| Compound | Symmetry | System | Method | Result | observed |
|---|---|---|---|---|---|
| C10H24N2O2 | P21, no. 4 | - | r2SCAN+rVV10 | elastic stiffness C46 -0.3 GPa | - |
| GaF3 | Cmcm, no. 63 | T = 600 K | r2SCAN | upper cut-off frequency enclosing 50% of the integrated spectral thermal conductivity κ(ω) for 100 nm grains 75 1/cm; upper cut-off frequency enclosing 90% of the integrated spectral thermal conductivity κ(ω) for 100 nm grains 378 1/cm | - |
| LaRu2Al10 | Cmcm | 99Ru Mössbauer spectrum | r2SCAN | isomer shift at Ru nuclei with respect to a metallic Ru absorber -0.35 mm/s; ruthenium nuclear quadrupole coupling e²Qq 0.21 mm/s; principal EFG component Vzz at the Ru site 2.75 ×10²¹ V/m²; asymmetry parameter of the electric field gradient at Ru 0.48 | - |
| Ba2YAlO5 | P21/c, no. 14 | T = 300 K | r2SCAN | upper cut-off frequency enclosing 50% of the integrated spectral thermal conductivity κ(ω) for 100 nm grains 51 1/cm; upper cut-off frequency enclosing 90% of the integrated spectral thermal conductivity κ(ω) for 100 nm grains 325 1/cm | - |
| NiGeF6 | R-3, no. 148 | - | r2SCAN+U | cell volume per atom 11.5 Å³ per atom | - |
| Ca3In2As4 | Pnnm, no. 58 | - | r2SCAN+rVV10 | ρ 4.71 g/cm3; signed distance to the hull of all other phases (positive above) -16 meV per atom; cohesion energy 3.73 eV per atom | Ca3In2As4 (orthorhombic): density 4.69 g/cm³ (calculated from X-ray cell) |
| Sn2SeS3 | R-3m | +1.2% biaxial strain in the (0001) plane | PBEsol | calculated E_gap 0.62 eV | - |
| Zr3Rh2PtAl3 | P-62m, no. 189 | - | r2SCAN | Zr 4d PDOS at EF (states/eV/Zr atom) 0.58; Rh 4d PDOS at EF (states/eV/Rh atom) 0.37; Pt 5d PDOS at EF (states/eV/Pt atom) 0.17; Al 3p PDOS at EF (states/eV/Al atom) 0.38 | - |
| ordered Ba0.5Ca0.5N2 | C2, no. 5 | neutral interstitial calcium, vs. pure elements, 24 atoms/cell | PET-MAD-S 1.6 (machine-learned potential) | formation energy E_f 2.42 eV | - |
| Mg2CuIn8 | P4/mmm, no. 123 | - | r2SCAN | K0 49 GPa | - |
| Hf3CBi2 | Immm | - | r2SCAN+rVV10 | average Bader volume of Hf 16.3 Å^3; average Bader volume of C 13.4 Å^3; average Bader volume of Bi 36.2 Å^3 | - |
| brannerite-type CdV2O6 | C2/m | - | r2SCAN | shear modulus μ 45 GPa; E 114 GPa | - |
| Ba2MgGa4Sn3 | P-4m2, no. 115 | - | r2SCAN | real part of the relative permittivity at 633 nm -0.24; absorptive part ε2 of the complex permittivity for 633 nm light 23 | - |
| CaBiS2Br | C2/m, no. 12 | (010) plane strained biaxially by +2% | r2SCAN | cell volume per atom 28.5 Å³ per atom | - |
| NiCrTiS4 | Imma, no. 74 | - | r2SCAN | net magnetization 0.28 μB per atom | - |
| VCo5Ni6 | Immm, no. 71 | - | r2SCAN | NN Co–Co separation 2.42 angstrom; NN Ni–Ni separation 2.43 angstrom; nearest-neighbour bond length d(V–Co) 2.46 angstrom | - |
| η-Cu2In | P63/mmc | - | r2SCAN | ρ 9.00 g/cm3 | - |
| reidite (ZrSiO4) | I41/a, no. 88 | zirconium-site vacancy | r2SCAN with HSE06 band edges | free-to-bound emission linewidth at room temperature (electron capture in charge state -3) 0.80 eV | - |
| MoPd2 | I4/mmm | - | WC | calculated E_gap 0.00 eV | - |
| Pd3S | Cmcm | - | r2SCAN | Pd 4d PDOS at EF (states/eV/Pd atom) 0.22; S 3p PDOS at EF (states/eV/S atom) 0.19 | - |
| CdIn2SeTe3 | P1, no. 1 | indium-site zirconium (site 1 of 2), 1-in-10 replacement | r2SCAN+D3(BJ)-ATM | cell spin magnetic moment 1 μB; highest spin moment of any atom 0.494 μB | - |
| Ti2Co2RhIrSi2 | P-4m2, no. 115 | - | r2SCAN | E_coh with spin-orbit coupling 5.72 eV per atom | - |
| MgAlB4 | Pbam, no. 55 | - | HSE06 | calculated E_gap 0.00 eV | MgAlB4 (phase not stated): band gap 0 eV (a metal, no gap) |
| Ruddlesden-Popper K3Ni2F7 | - | - | r2SCAN+U | K c-axis RMS displacement at 298 K 0.105 angstrom; root-mean-square displacement of potassium perpendicular to the c axis at 298 K 0.119 angstrom; Ni c-axis RMS displacement at 298 K 0.078 angstrom; root-mean-square displacement of nickel perpendicular to the c axis at 298 K 0.073 angstrom; F c-axis RMS displacement at 298 K 0.110 angstrom; root-mean-square displacement of fluorine perpendicular to the c axis at 298 K 0.115 angstrom | - |